First-principles data

| compound | space group | method | result |
|---|---|---|---|
| LaAu₃Al₄ | P4/mmm, #123 | DFT-r2SCAN | volume of the unit cell (8 atoms) 158.8 Å³; volume per atom 19.85 Å³ |
| BaLaS2F | P4/nmm | revPBE0 | volume of the unit cell (Z = 2) 266.6 Å³ |
| CuGaSnS₄ | I4̄, #82 | DFT-r2SCAN | volume of the unit cell (Z = 2) 308.0 Å³ |
| Mg5TaO3N3 | P1 | DFT-r2SCAN | volume of the unit cell (Z = 1) 118.2 Å³ |
| In₁₅AlTe₈S₁₆ | Cm, #8 | HSEsol | volume of the unit cell 2453 Å³; number of atoms in the cell 80 |
| Co₃Ni₂Si₁₀ | I4/mmm, #139 | LAK | volume of the unit cell (Z = 2) 385.3 Å³ |
| LiInTe₂ | Imma, #74 | MACE-MPA-0 (machine-learned potential) | volume of the unit cell (32 atoms) 895.1 Å³ |
| TaPt₈ | I4/mmm, #139 | r2SCAN+SOC | volume of the unit cell 277.2 Å³; number of atoms in the cell 18 |
| BaSb₂F₁₂ | P1̄, #2 | HSE06+D3 | volume of the unit cell 218.2 Å³; number of formula units Z 1 |
| Nb₄W₂Si₃Ge | Cm, #8 | PET-MAD-S 1.6 (machine-learned potential) | volume of the unit cell 616.6 Å³; number of formula units Z 4 |
| Na₃LiSr₂O₄ | Cm, #8 | DFT-r2SCAN | volume of the unit cell 290.8 Å³; number of formula units Z 2; volume per atom 14.54 Å³ |
| HfZr₂N₄ | Imma, #74 | DFT-PBEsol | volume of the unit cell (Z = 4) 370.7 Å³ |